With PBEsol, we obtain for Cd<sub>2</sub>Mg<sub>2</sub>RbKCs<sub>2</sub>Sb<sub>4</sub> (No. 42) (-1.2% uniaxial strain along [100]) a computed direct band gap of 0.351 eV.
Calculations on AgScSeTe (No. 166) (at 1 GPa) with MN12-L yield a computed direct band gap of 1.670 eV.